* Ag₃InGa₂Te₆ (C2): r²SCAN average distance from Ga to its 4 nearest neighbors 2.660 angstrom, average distance from In to its 4 nearest neighbors 2.838 angstrom